Fe₃N₂ (R3̄c, rhombohedral) was studied in MS-PBEl, where its cell volume V (hexagonal axes) equals 258.8 Å³ and its number of atoms in the cell equals 30.
CuAu-ordered GaAlN2 (P-4m2) was studied in DFT (LDA), where its cell volume V (4 atoms) equals 42.74 Å³ and its volume per atom equals 10.68 Å³.
Within DFT-r2SCAN, Sn₄Si₃Ge (P3m1, trigonal) is found to have a cell volume V (8 atoms) of 219.7 Å³ and a volume per atom of 27.46 Å³.
Within SevenNet-l3i5 (machine-learned potential), L12 ZrIr₃ (Pm3̄m, cubic) is found to have a cell volume V of 63.34 Å³, a number of formula units Z of 1 and a volume per atom of 15.84 Å³.
Within DFT-HSE06, zinc-blende GaN (F-43m) is found to have a cell volume V of 90.96 Å³ and a number of atoms in the cell of 8.
Within DFT-r2SCAN, CaBe₃O₄ (P6̄2c, hexagonal) is found to have a cell volume V of 155.8 Å³ and a number of atoms in the cell of 16.
Within DFT-r2SCAN, Zn₃CdHg₂Se₄Te₂ (Cm, monoclinic) is found to have a cell volume V (24 atoms) of 667.1 Å³.
Within DFT-r2SCAN, aluminum nitride (Pbam, orthorhombic) is found to have a cell volume V of 169.3 Å³ and a number of formula units Z of 8.
Within DFT-r2SCAN, LaZnIn₃ (I4mm, tetragonal) is found to have a cell volume V (10 atoms) of 249.8 Å³.
LaCuTa₂O₇Cl (P4/mmm, tetragonal) was studied in DFT-PBEsol, where its cell volume V equals 174.3 Å³ and its number of formula units Z equals 1.
BaMgZnN2 (P-3m1) was studied in DFT-r2SCAN, where its cell volume V (10 atoms) equals 151.3 Å³.
beta-quartz germanium dioxide was studied in DFT-PBEsol, where its cell volume V equals 147.3 Å³ and its number of formula units Z equals 3.
Rb₂CdGeSe₄ (I4̄, tetragonal) was studied in DFT-HSE06, where its cell volume V (Z = 2) equals 528.3 Å³.
LaCu₂ (P6/mmm, hexagonal) was studied in MACE-MPA-0 (machine-learned potential), where its cell volume V equals 63.28 Å³ and its number of atoms in the cell equals 3.
HgGa4Sb4Se (R3m) was studied in r2SCAN+rVV10, where its cell volume V (hexagonal axes, 30 atoms) equals 855.6 Å³ and its volume per atom equals 28.52 Å³.
InBiGaAlSb4 (I-4) was studied in DFT (LDA), where its cell volume V equals 523.8 Å³ and its number of atoms in the cell equals 16.
Within DFT-PBEsol, SrAu₅ (P6/mmm, hexagonal) is found to have a cell volume V of 124.1 Å³, a number of formula units Z of 1 and a volume per atom of 20.68 Å³.
Ce₂AgAuGe₂ (P3m1, trigonal) was studied in DFT-r2SCAN, where its cell volume V equals 138.9 Å³ and its number of atoms in the cell equals 6.
Within PET-OMat-S (machine-learned potential), AgAu₃InBi (P6̄m2, hexagonal) is found to have a cell volume V of 128.6 Å³, a number of formula units Z of 1 and a volume per atom of 21.44 Å³.
Within MS1, K₂AgBr₇ (I4/mmm, tetragonal) is found to have a cell volume V of 740.7 Å³, a number of atoms in the cell of 20 and a volume per atom of 37.04 Å³.
Within DFT-PBEsol, Mn₂Co₅Pt (P4/mmm, tetragonal) is found to have a cell volume V (Z = 1) of 86.59 Å³ and a volume per atom of 10.82 Å³.
Within MACE-MPA-0+D3(BJ) (machine-learned potential), InTe (P63/mmc) is found to have a cell volume V of 282.4 Å³ and a number of atoms in the cell of 8.
Within DFT-HSE06, Zr₃Al (Pm3̄m, cubic) is found to have a cell volume V of 83.40 Å³, a number of atoms in the cell of 4 and a volume per atom of 20.85 Å³.
MgCdVO4 (Cm) was studied in r2SCAN+D3(BJ), where its cell volume V equals 169.7 Å³, its number of formula units Z equals 2 and its volume per atom equals 12.12 Å³.
Mg3PtZn3Ge2 (P-62m) was studied in PET-OMAD-S (machine-learned potential), where its cell volume V equals 152.9 Å³ and its number of formula units Z equals 1.
Within DFT-r2SCAN, silver niobate (R3̄, rhombohedral) is found to have a cell volume V (hexagonal axes) of 404.7 Å³, a number of atoms in the cell of 30 and a volume per atom of 13.49 Å³.
CrTi5ZrN7 (R3m) was studied in DFT-r2SCAN, where its cell volume V (hexagonal axes) equals 410.1 Å³, its number of atoms in the cell equals 42 and its volume per atom equals 9.763 Å³.
MgCd₂Zn₂O₅ (Imm2, orthorhombic) was studied in MACE-MPA-0+D3(BJ) (machine-learned potential), where its cell volume V equals 274.3 Å³ and its number of formula units Z equals 2.
WAu₄ (I4/mmm, tetragonal) was studied in r2SCAN+D3(BJ)+SOC, where its cell volume V equals 166.2 Å³ and its number of atoms in the cell equals 10.
Within DFT-r2SCAN, Ca₂Cu₃AlSn₄ (P4̄m2, tetragonal) is found to have a cell volume V (10 atoms) of 216.3 Å³.
fluorite-type SiO2 (Fm-3m) was studied in DFT (LDA), where its cell volume V (Z = 4) equals 93.23 Å³ and its volume per atom equals 7.769 Å³.
Within OFR2, InVSe₂ (P6̄m2, hexagonal) is found to have a cell volume V (4 atoms) of 84.93 Å³ and a volume per atom of 21.23 Å³.